Task: estimate the PET-MAD-S 1.6 (machine-learned potential) result for orthorhombic CdHgS3Zn in Imm2, orthorhombic.
Answer: cell volume V (12 atoms) 282.4 Å³

Task: estimate the MACE-MPA-0 (machine-learned potential) result for orthorhombic Co3Ga3Mn3NbTa2 in Imm2, orthorhombic.
Answer: cell volume V (Z = 2) 320.8 Å³

Task: estimate the MACE-MPA-0 (machine-learned potential) result for monoclinic HfMoSe2Te2 in P2/m, monoclinic.
Answer: cell volume V (6 atoms) 155.4 Å³

Q: What does r2SCAN+D3(BJ) give for V2S5 in P21/m?
A: The cell volume V (Z = 2) is 281.1 Å³.

Task: estimate the r2SCAN+D3(BJ) result for trigonal BrI5P3Rh3 in P31m, trigonal.
Answer: cell volume V 301.8 Å³ and number of formula units Z 1

Task: estimate the r2SCAN+SOC result for wolframite-type O4ScTa.
Answer: cell volume V 139.7 Å³ and number of atoms in the cell 12

Task: estimate the r²SCAN result for orthorhombic Hf3O6Sc in Cmm2, orthorhombic.
Answer: cell volume V (20 atoms) 216.6 Å³

Task: estimate the GGA-PBEsol result for delafossite AlAuO2 in R-3m, rhombohedral.
Answer: cell volume V (hexagonal axes) 129.7 Å³ and number of formula units Z 3

Task: estimate the vdW-DF-cx result for rhombohedral BGa3P4 in R3m, rhombohedral.
Answer: cell volume V (hexagonal axes, Z = 3) 444.8 Å³ and volume per atom 18.53 Å³

Q: What does MACE-MPA-0 (machine-learned potential) give for hexagonal O6Ti5Zr in P-62m, hexagonal?
A: The cell volume V is 127.5 Å³, the number of atoms in the cell is 12 and the volume per atom is 10.62 Å³.

Task: estimate the PET-OMat-S (machine-learned potential) result for tetragonal LaPPd2Sb in P4/nmm, tetragonal.
Answer: cell volume V 207.0 Å³, number of formula units Z 2 and volume per atom 20.70 Å³

Task: estimate the r2SCAN+U result for monoclinic O12P4W in C2/c, monoclinic.
Answer: cell volume V 876.5 Å³, number of formula units Z 4 and volume per atom 12.89 Å³

Task: estimate the GGA-PBE result for trigonal Ge5SiSn2 in P3m1, trigonal.
Answer: cell volume V 215.9 Å³ and number of formula units Z 1

Task: estimate the PET-MAD-S 1.6 (machine-learned potential) result for Pd4Ga3Si in R3.
Answer: cell volume V (hexagonal axes) 348.1 Å³, number of atoms in the cell 24 and volume per atom 14.50 Å³

Task: estimate the PET-OMat-S (machine-learned potential) result for Cd5SSeTe3 in R3m.
Answer: cell volume V (hexagonal axes) 986.7 Å³ and number of atoms in the cell 30

Q: What does PET-OMAD-S (machine-learned potential) give for orthorhombic Nb3Re2Sc in Imm2, orthorhombic?
A: The cell volume V is 211.9 Å³, the number of atoms in the cell is 12 and the volume per atom is 17.66 Å³.

Q: What does r²SCAN give for cubic C3Y4 in I-43d, cubic?
A: The cell volume V is 489.2 Å³ and the number of formula units Z is 4.

Q: What does PET-MAD-S 1.6+D3(BJ) (machine-learned potential) give for Zn2Si2PAs3 in C2?
A: The cell volume V is 327.6 Å³ and the number of formula units Z is 2.

Task: estimate the EAM (force field) result for monoclinic Co4PdPt in Cm, monoclinic.
Answer: cell volume V 148.7 Å³ and number of formula units Z 2

Task: estimate the r²SCAN result for InGa2B3As6 in P3m1.
Answer: cell volume V (12 atoms) 226.3 Å³

Q: What does HSE give for triclinic Ag2GaSScSe3 in P1, triclinic?
A: The cell volume V is 204.9 Å³ and the number of atoms in the cell is 8.

Task: estimate the GGA-PBE result for cubic Al16Co7Hf6 in Fm-3m, cubic.
Answer: cell volume V 1721 Å³ and number of atoms in the cell 116

Task: estimate the r²SCAN result for hexagonal BN3Zn3 in P63/m, hexagonal.
Answer: cell volume V (14 atoms) 170.2 Å³

Q: What does GGA-PBE give for H3B7O9 in R3?
A: The cell volume V (hexagonal axes) is 1538 Å³ and the number of atoms in the cell is 57.

Q: What does GGA-PBE give for diamond-cubic Ge in Fd-3m?
A: The cell volume V is 191.1 Å³ and the number of atoms in the cell is 8.

Q: What does SevenNet-0 (machine-learned potential) give for hexagonal GeO2 in P63/mmc, hexagonal?
A: The cell volume V is 255.1 Å³ and the number of atoms in the cell is 12.

Q: What does GGA-PBEsol give for monoclinic Fe3In4 in C2/m, monoclinic?
A: The cell volume V (14 atoms) is 254.8 Å³.

Task: estimate the r²SCAN result for Sc2InS4 in Fd-3m.
Answer: cell volume V (Z = 8) 1266 Å³

Q: What does GGA-PBEsol give for monoclinic As3Mn4P in Pm, monoclinic?
A: The cell volume V (8 atoms) is 104.2 Å³.

Q: What does PET-MAD-S 1.6 (machine-learned potential) give for rhombohedral Mg2RhSr in R3m, rhombohedral?
A: The cell volume V (hexagonal axes) is 312.3 Å³, the number of formula units Z is 3 and the volume per atom is 26.03 Å³.

Task: estimate the r²SCAN result for MnP-type IrSi in Pnma, orthorhombic.
Answer: cell volume V (8 atoms) 113.1 Å³

Q: What does r2SCAN+rVV10 give for Sr2PBr in R-3m?
A: The cell volume V (hexagonal axes) is 376.0 Å³ and the number of atoms in the cell is 12.